Simulation summary

Ru3Pb3O10 [#141] was studied in r²SCAN, where its cell volume V (128 atoms) equals 1647 Å³ and its volume per atom equals 12.87 Å³.
Within r2SCAN+rVV10, Ag2La3In [P4/mmm] is found to have a cell volume V (Z = 1) of 169.7 Å³.
Within r²SCAN, AlTi5Ge3 [#193] is found to have a cell volume V of 281.9 Å³ and a number of formula units Z of 2.
Within HSE, dipalladium silicide (Pd2Si) [#225] is found to have a cell volume V (Z = 4) of 182.8 Å³.
Y6Zn2AlIn3 [I4mm] was studied in r2SCAN+SOC, where its cell volume V equals 592.1 Å³ and its number of atoms in the cell equals 24.
Within PET-OMat-S+D3(BJ) (machine-learned potential), ordered Cd0.5Mg0.5Se [#156] is found to have a cell volume V of 436.3 Å³ and a number of atoms in the cell of 16.
Within GGA-PBEsol, HgCdS2 [#26] is found to have a cell volume V of 200.2 Å³ and a number of formula units Z of 2.
Within r²SCAN, TiCuGa [P-6m2] is found to have a cell volume V (Z = 1) of 43.11 Å³.
Within rev-vdW-DF2, Y2Te7 [#63] is found to have a cell volume V of 1098 Å³ and a number of atoms in the cell of 36.
Zn2Cd3MgTe6 [#8] was studied in GGA-PBEsol, where its cell volume V (24 atoms) equals 759.7 Å³.
Within GGA-PBEsol, SnHfPb2O6 [#25] is found to have a cell volume V (Z = 1) of 138.7 Å³ and a volume per atom of 13.87 Å³.
sodium ferrate(VI) (Na2FeO4) [#63] was studied in r2SCAN+U, where its cell volume V (28 atoms) equals 374.6 Å³.
Within r²SCAN, Ga3Tb [#221] is found to have a cell volume V of 76.52 Å³, a number of atoms in the cell of 4 and a volume per atom of 19.13 Å³.
AlAu5 [#123] was studied in GGA-PBEsol, where its cell volume V equals 99.86 Å³, its number of formula units Z equals 1 and its volume per atom equals 16.64 Å³.
TiFeBiBaO6 [#26] was studied in r2SCAN+U, where its cell volume V (Z = 2) equals 260.6 Å³.
Y2LiNaSe4 [#8] was studied in SevenNet-l3i5 (machine-learned potential), where its cell volume V equals 395.2 Å³ and its number of formula units Z equals 2.
Ti3Na5O8 [#166] was studied in r2SCAN+rVV10, where its cell volume V (hexagonal axes, Z = 3) equals 510.7 Å³.
AlB2-type tantalum diboride [#191] was studied in LDA, where its cell volume V equals 26.52 Å³, its number of atoms in the cell equals 3 and its volume per atom equals 8.841 Å³.
Within SevenNet-0 (machine-learned potential), Sr2SiS4 [#40] is found to have a cell volume V (Z = 4) of 721.9 Å³.
MgHg2ZnSe4 [R3m] was studied in r²SCAN, where its cell volume V (hexagonal axes) equals 646.1 Å³ and its number of atoms in the cell equals 24.
Within r2SCAN+U, AlCrF5 [C2/c] is found to have a cell volume V of 336.0 Å³ and a number of atoms in the cell of 28.
Within r²SCAN, Pt3Zn2Si [#166] is found to have a cell volume V (hexagonal axes) of 277.2 Å³, a number of formula units Z of 3 and a volume per atom of 15.40 Å³.
SnGe2SiTe2S6 [P1] was studied in MACE-MPA-0+D3(BJ) (machine-learned potential), where its cell volume V equals 316.7 Å³ and its number of atoms in the cell equals 12.
Within r²SCAN, BiKCs2F6 [#225] is found to have a cell volume V of 882.0 Å³ and a number of formula units Z of 4.